{"compound": "KNa2NiGe3", "space_group": "Cmcm, no. 63", "method": "r2SCAN+rVV10", "ωp,max/ωp,mid": 7.2}
{"compound": "PdTa2Se6", "space_group": "C2/m, no. 12", "method": "r2SCAN+rVV10", "ωp,max/ωp,mid": 2.8}
{"compound": "K3Pt2H8", "space_group": "P4/mmm", "method": "r2SCAN+rVV10", "ωp,max/ωp,mid": 17.4}